At the MACE-MPA-0 (machine-learned potential) level, Zr$_2$In in Cmcm, orthorhombic shows a unit-cell volume (Z = 4) of 268.3 Å³.

At the r2SCAN meta-GGA level, Ge$_2$AsP in Amm2, orthorhombic shows a cell volume V (24 atoms) of 459.4 Å³.